Calculated properties

[PBEsol] ScZrPSe (R3m): elastic-constant Debye temperature TD = 417.0 K
[r2SCAN] Fe2AlSi (P4/mmm): elastic-constant Debye temperature TD = 717.1 K
[rev-vdW-DF2] tetragonal lithium metal (I4/mmm): elastic-constant Debye temperature TD = 391.6 K; vs measured: Li (Im-3m): Debye temperature = 344 K (low-temperature value)
[HSE06] SrMgYWO6 (Cm): elastic-constant Debye temperature TD = 479.1 K
[r2SCAN] Ta3Al5 (Cmmm): elastic-constant Debye temperature TD = 399.1 K